DFT results

PBE gives CoPd in C2/m a conventional cell volume of 106.7 Å³ and a number of formula units Z of 4.
r²SCAN gives NaCl-type cesium bromide a conventional cell volume (8 atoms) of 392.6 Å³.
PET-OMAD-S (machine-learned potential) gives germanium dioxide in Pbca, orthorhombic a conventional cell volume of 234.7 Å³ and a number of formula units Z of 8.
r²SCAN gives tetragonal perovskite PbVO3 a conventional cell volume of 68.35 Å³ and a number of atoms in the cell of 5.
SevenNet-l3i5 (machine-learned potential) gives fcc aluminum a conventional cell volume of 65.87 Å³, a number of atoms in the cell of 4 and a volume per atom of 16.47 Å³.
r²SCAN gives MnFe14Ge in Cmmm, orthorhombic a conventional cell volume (Z = 2) of 381.1 Å³ and a volume per atom of 11.91 Å³.
r²SCAN gives Pd3Zn in I4/mmm, tetragonal a conventional cell volume (8 atoms) of 116.3 Å³.
rigid-ion Morse (force field) gives cubic barium stannate in Pm-3m, cubic a conventional cell volume of 70.21 Å³ and a number of atoms in the cell of 5.
SCAN gives alpha-potassium bifluoride a conventional cell volume (Z = 4) of 208.0 Å³.
r²SCAN predicts that Nb2VOs3 in P6_3/mmc, hexagonal has a conventional cell volume (Z = 2) of 187.0 Å³ and a volume per atom of 15.58 Å³.
rVV10 predicts that rock salt germanium selenide in Fm-3m, cubic has a conventional cell volume of 188.9 Å³ and a number of atoms in the cell of 8.
r2SCAN+rVV10 gives Lu2SnTe4 in C2/m a conventional cell volume (42 atoms) of 1397 Å³ and a volume per atom of 33.27 Å³.